First-principles data

* amorphous Zr37Al34Ta29 oxide: r2SCAN+rVV10 (remark: a learned potential made the glass) ρ 5.74 g cm⁻³
* PtGeSi [P21/c]: hybrid DFT (HSE06) calculated bandgap energy 0.00 eV
* Sr-Cu-Ga compound Sr2CuGa3 [Fmmm]: DFT (r2SCAN) stiffness matrix element C11 52.2 GPa, stiffness matrix element C12 31.8 GPa, stiffness matrix element C13 32.1 GPa, stiffness matrix element C22 98.4 GPa, stiffness matrix element C23 32.7 GPa, stiffness matrix element C33 98.7 GPa
* potassium chromium tin sulfide (KCrSnS4) [Pm]: DFT (r2SCAN) calculated bandgap energy 1.45 eV
* thallium calcium mercury fluoride (Tl2CaHgF6) [P-1]: hybrid DFT (HSE06) calculated bandgap energy 4.35 eV
* calcium indium antimonide (Ca4InSb) [P4/mmm]: DFT (r2SCAN) compression modulus 31 GPa
* ordered Ge0.375Si0.625 [R3m], -0.8% uniaxial strain along [0001]: PET-OMAD-S (machine-learned potential) lowest zone-center optical phonon frequency (negative if imaginary) 55.27 cm⁻¹
* K2SnCl4F2 [C2/m]: r2SCAN+rVV10 calculated bandgap energy 3.80 eV
* yttrium silver antimonide (Y6Ag5Sb) [Immm]: DFT (r2SCAN) principal EFG component Vzz at the Sb site -3.25 ×10²¹ V/m², Sb-site field-gradient asymmetry parameter 0.62, magnitude of the Sb quadrupole coupling constant 42.7 MHz, highest-frequency Sb NQR line 12.0 MHz
* Cu2HgSiTe3Se [Cm], point defect V_Te, site 2a at 0.64 0 0.21: hybrid DFT (HSE06) (0/-1) acceptor level above the valence band 0.58 eV, (0/-1) acceptor level below the conduction band 0.13 eV
* Nb-Ag compound Nb8Ag [I4/mmm], +0.5% biaxial strain in the (001) plane: DFT (r2SCAN) lowest zone-center optical phonon frequency (negative if imaginary) 102.3 cm⁻¹
* lead titanium oxide [Cc]: r2SCAN+SOC VB spin splitting 16 meV, spin-orbit-induced spin splitting in the conduction band 13 meV, spin-splitting coefficient α for conduction electrons 0.16 eV Å